Simulation summary

Calculations on tetragonal Ti2CuAg (P4/mmm, #123) with r2SCAN (remark: doubtful) yield a bulk resistivity at room temperature of 32.0 μΩ·cm. Calculations on tetragonal HfZrCN (P4/mmm, #123) with r2SCAN yield a bulk resistivity at room temperature of 13.6 μΩ·cm. With PBEsol, we obtain for hexagonal ScTiB4 (P6/mmm, #191) a bulk resistivity at room temperature of 6.5 μΩ·cm. With PBEsol, we obtain for L12 scandium trialuminide a bulk resistivity at room temperature of 6.3 μΩ·cm. Calculations on rhombohedral LiCa2Pd3 (R-3m, #166) with PBEsol yield a bulk resistivity at room temperature of 11.2 μΩ·cm. With r2SCAN, we obtain for hexagonal Ti2AlN (P63/mmc, #194) a bulk resistivity at room temperature of 18.2 μΩ·cm. As measured, it has a resistivity of 25 μΩ cm (ceramic). Calculations on hexagonal TaNb2CN2 (P-6m2, #187) with PBEsol yield a bulk resistivity at room temperature of 17.7 μΩ·cm. With r2SCAN, we obtain for orthorhombic HfAl6 (Cmmm, #65) a bulk resistivity at room temperature of 10.3 μΩ·cm.